We ran HSE06 on Rb3Mn2Br5Cl2 [I4/mmm] and found that its calculated smallest direct gap is 4.80 eV.
We ran r2SCAN with hybrid band edges on amorphous Sc0.6Y0.4O1.5 deposited on 4H-SiC (remark: a learned potential made the glass) and found that its valence band offset ΔEv (positive if lower in Sc0.6Y0.4O1.5) is 2.306 eV.
We ran r2SCAN+rVV10 with HSE06 band edges on cubic KCl(100)/orthorhombic CaSO4(010) and found that its valence band offset ΔEv (positive if lower in CaSO4) is 1.07 eV and its conduction band offset ΔEc (positive if lower in CaSO4) is -0.549 eV.
We ran r2SCAN on SrNiRhSb2 [P4/nmm] and found that its unscreened free-electron (Drude) plasma energy is 4.43 eV, its lowest principal unscreened plasma frequency is 3.17 eV, its lowest bulk plasmon energy is 14.57 eV, its −ε1/ε2 at 633 nm is 0.44, its αs (opaque sample) is 43 % and its visible light transmission (VLT) through a 10 nm film is 49 %.
When Mg5Rh6Si [Cmmm] is calculated with r2SCAN, the Fermi-level DOS projected onto Rh 4d orbitals (per eV per Rh atom) is 0.44 and the Fermi-level DOS projected onto Si 3p orbitals (per eV per Si atom) is 0.27.
When Rb2Y2ZrSe6 [C2/m] is calculated with r2SCAN+rVV10, the E(VB) − E(VB−1) is 0.00 eV.
When YScGaN3 [P3m1] is calculated with TASK, the CBM effective mass is 0.40 m_e.
When lithium trifluoroberyllate [C2/c] is calculated with r2SCAN, the electron effective mass at 5° from c* is 0.69 m_e, the effective mass of electrons along the crystallographic b axis is 0.72 m_e and the effective electron mass at 5° to the a direction is 0.77 m_e.